First-principles data

cubic CdSe(110) grown on cubic CdS(110) by r2SCAN+rVV10 with HSE06 band edges (remark: this method missed its lab check) -> CBM of the film relative to the substrate -0.11 eV
Sr3BiN(110) grown on AlSb(110) by r2SCAN+rVV10 with HSE06 band edges -> CBM of the film relative to the substrate -0.21 eV